Computed values

According to r2SCAN, ZrNiSiH [P3m1] has a phonon-limited resistivity at 300 K along the most conductive direction (r2SCAN) of 46.89 micro-ohm cm, a resistivity ratio of the least conductive to the most conductive direction at the r2SCAN level of 1.31, a phonon contribution to the resistivity at 77 K (Ziman formula, r2SCAN meta-GGA) of 10.72 micro-ohm cm, a temperature coefficient of the phonon-limited resistivity at 300 K of 0.36 % per K, an electron transport lifetime τtr at 300 K (Drude model, r2SCAN) of 4.4 fs and a ħω_p (r²SCAN) of 4.48 eV.

According to r2SCAN, ScBe₂H [P6̄m2] has a phonon-limited resistivity at 300 K along the most conductive direction (r2SCAN) of 10.29 micro-ohm cm, a resistivity ratio of the least conductive to the most conductive direction at the r2SCAN level of 2.11, a phonon contribution to the resistivity at 77 K (Ziman formula, r2SCAN meta-GGA) of 0.93 micro-ohm cm, a temperature coefficient of the phonon-limited resistivity at 300 K of 0.531 % per K, an electron transport lifetime τtr at 300 K (Drude model, r2SCAN) of 8.1 fs and a ħω_p (r²SCAN) of 6.17 eV.

According to r2SCAN, rock-salt scandium antimonide has a phonon-limited resistivity at 300 K along the most conductive direction (r2SCAN) of 16.80 micro-ohm cm, a resistivity ratio of the least conductive to the most conductive direction at the r2SCAN level of 1, a phonon contribution to the resistivity at 77 K (Ziman formula, r2SCAN meta-GGA) of 2.22 micro-ohm cm, a temperature coefficient of the phonon-limited resistivity at 300 K in r2SCAN of 0.37 % per K, an electron transport lifetime τtr at 300 K (Drude model, r2SCAN) of 42.0 fs and a ħω_p (r²SCAN) of 2.63 eV.

According to r2SCAN, Sc₃AlCl₃ [Pm3̄m] has a phonon-limited resistivity at 300 K along the most conductive direction (r2SCAN) of 28.50 micro-ohm cm, a resistivity ratio of the least conductive to the most conductive direction at the r2SCAN level of 1, a phonon contribution to the resistivity at 77 K (Ziman formula, r2SCAN meta-GGA) of 3.33 micro-ohm cm, a temperature coefficient of the phonon-limited resistivity at 300 K in r2SCAN of 0.38 % per K, an electron transport lifetime τtr at 300 K (Drude model, r2SCAN) of 21.9 fs and a ħω_p (r²SCAN) of 2.80 eV.

According to r2SCAN, NiAs-type rhodium monotelluride has a phonon-limited resistivity at 300 K along the most conductive direction (r2SCAN) of 21.70 micro-ohm cm.

According to r2SCAN, ScCuSi [P-62m] has a phonon-limited resistivity at 300 K along the most conductive direction (r2SCAN) of 17.66 micro-ohm cm, a resistivity ratio of the least conductive to the most conductive direction at the r2SCAN level of 2.45, a phonon contribution to the resistivity at 77 K (Ziman formula, r2SCAN meta-GGA) of 3.36 micro-ohm cm, a temperature coefficient of the phonon-limited resistivity at 300 K of 0.393 % per K, an electron transport lifetime τtr at 300 K (Drude model, r2SCAN) of 35.0 fs and a ħω_p (r²SCAN) of 2.19 eV.

At the r2SCAN level, Hf₂InS [P6̄m2] shows a phonon-limited resistivity at 300 K along the most conductive direction (r2SCAN) of 29.84 micro-ohm cm, a resistivity ratio of the least conductive to the most conductive direction at the r2SCAN level of 1.79, a phonon contribution to the resistivity at 77 K (Ziman formula, r2SCAN meta-GGA) of 6.44 micro-ohm cm, a temperature coefficient of the phonon-limited resistivity at 300 K in r2SCAN of 0.36 % per K, an electron transport lifetime τtr at 300 K (Drude model, r2SCAN) of 11.5 fs and a ħω_p (r²SCAN) of 3.49 eV.

According to r2SCAN, LiYPd₂As₂ [P3̄m1] has a phonon-limited resistivity at 300 K along the most conductive direction (r2SCAN) of 29.59 micro-ohm cm.

According to r2SCAN, Th₂InH₄ [I4/mcm] has a phonon-limited resistivity at 300 K along the most conductive direction (r2SCAN) of 20.42 micro-ohm cm, a resistivity ratio of the least conductive to the most conductive direction at the r2SCAN level of 1.87, a phonon contribution to the resistivity at 77 K (Ziman formula, r2SCAN meta-GGA) of 4.22 micro-ohm cm, a temperature coefficient of the phonon-limited resistivity at 300 K in r2SCAN of 0.467 % per K, an electron transport lifetime τtr at 300 K (Drude model, r2SCAN) of 14.6 fs and a ħω_p (r²SCAN) of 3.37 eV.

At the r2SCAN level, half-Heusler MgNiBi shows a phonon-limited resistivity at 300 K along the most conductive direction (r2SCAN) of 10.03 micro-ohm cm, a resistivity ratio of the least conductive to the most conductive direction at the r2SCAN level of 1, a phonon contribution to the resistivity at 77 K (Ziman formula, r2SCAN meta-GGA) of 1.67 micro-ohm cm, a temperature coefficient of the phonon-limited resistivity at 300 K in r2SCAN of 0.36 % per K, an electron transport lifetime τtr at 300 K (Drude model, r2SCAN) of 15.1 fs and a ħω_p (r²SCAN) of 5.69 eV.

According to r2SCAN, Li3Sn [Fm-3m] has a phonon-limited resistivity at 300 K along the most conductive direction (r2SCAN) of 14.37 micro-ohm cm, a resistivity ratio of the least conductive to the most conductive direction at the r2SCAN level of 1, a phonon contribution to the resistivity at 77 K (Ziman formula, r2SCAN meta-GGA) of 2.25 micro-ohm cm, a temperature coefficient of the phonon-limited resistivity at 300 K in r2SCAN of 0.379 % per K, an electron transport lifetime τtr at 300 K (Drude model, r2SCAN) of 9.9 fs and a ħω_p (r²SCAN) of 5.87 eV.

According to r2SCAN, BaPtGe₃ [I4mm] has a phonon-limited resistivity at 300 K along the most conductive direction (r2SCAN) of 18.70 micro-ohm cm, a resistivity ratio of the least conductive to the most conductive direction at the r2SCAN level of 1.51, a phonon contribution to the resistivity at 77 K (Ziman formula, r2SCAN meta-GGA) of 3.62 micro-ohm cm, a temperature coefficient of the phonon-limited resistivity at 300 K in r2SCAN of 0.355 % per K, an electron transport lifetime τtr at 300 K (Drude model, r2SCAN) of 10.7 fs and a ħω_p (r²SCAN) of 4.65 eV.

According to r2SCAN, Y₃AlN [Pm3̄m] has a phonon-limited resistivity at 300 K along the most conductive direction (r2SCAN) of 25.47 micro-ohm cm.